Computed values

Within r2SCAN+rVV10, a-Ge47Se31Te22 (remark: a learned potential made the glass; this method failed its lab check; its conductivities tend to be low) is found to have an Allen-Feldman thermal conductivity at 600 K of 0.182 W/m·K.
a-Ge35Te29Sb24S12 was studied in r2SCAN+rVV10 (remark: a learned potential made the glass; this method failed its lab check; its conductivities tend to be low), where its Allen-Feldman thermal conductivity at 100 K equals 0.144 W/m·K, its Allen-Feldman thermal conductivity at 150 K equals 0.151 W/m·K, its Allen-Feldman thermal conductivity at 200 K equals 0.154 W/m·K, its Allen-Feldman thermal conductivity at 250 K equals 0.155 W/m·K, its Allen-Feldman thermal conductivity at 400 K equals 0.157 W/m·K and its Allen-Feldman thermal conductivity at 500 K equals 0.157 W/m·K.
a-SnO2-SiO2-WO3 (molar ratio 67:25:8) was studied in r2SCAN+rVV10 (remark: a learned potential made the glass; this method failed its lab check; its conductivities tend to be low), where its Allen-Feldman thermal conductivity at 100 K equals 0.363 W/m·K, its Allen-Feldman thermal conductivity at 150 K equals 0.473 W/m·K, its Allen-Feldman thermal conductivity at 200 K equals 0.547 W/m·K, its Allen-Feldman thermal conductivity at 250 K equals 0.597 W/m·K, its Allen-Feldman thermal conductivity at 400 K equals 0.679 W/m·K and its Allen-Feldman thermal conductivity at 500 K equals 0.706 W/m·K.
a-Si0.65La0.35O0.86N0.65 was studied in r2SCAN+rVV10 (remark: a learned potential made the glass; this method failed its lab check; its conductivities tend to be low), where its Allen-Feldman thermal conductivity at 600 K equals 0.854 W/m·K.
amorphous Ge43Te57 was studied in r2SCAN+rVV10 (remark: a learned potential made the glass; this method failed its lab check; its conductivities tend to be low), where its Allen-Feldman thermal conductivity at 600 K equals 0.154 W/m·K.
amorphous In11Sn7S82 was studied in r2SCAN+rVV10 (remark: a learned potential made the glass; this method failed its lab check; its conductivities tend to be low), where its Allen-Feldman thermal conductivity at 600 K equals 0.198 W/m·K.
a-SiO2-TiO2-Li2O (molar ratio 71.7:21.4:7) was studied in r2SCAN+rVV10 (remark: a learned potential made the glass; this method failed its lab check; its conductivities tend to be low), where its Allen-Feldman thermal conductivity at 600 K equals 1.08 W/m·K.
a-C20N34Si46 (ρ = 2.993 g/cm³) was studied in r2SCAN+rVV10 (remark: a learned potential made the glass; this method failed its lab check; its conductivities tend to be low), where its Allen-Feldman thermal conductivity at 100 K equals 0.545 W/m·K, its Allen-Feldman thermal conductivity at 150 K equals 0.895 W/m·K, its Allen-Feldman thermal conductivity at 200 K equals 1.16 W/m·K, its Allen-Feldman thermal conductivity at 250 K equals 1.35 W/m·K, its Allen-Feldman thermal conductivity at 400 K equals 1.68 W/m·K and its Allen-Feldman thermal conductivity at 500 K equals 1.79 W/m·K.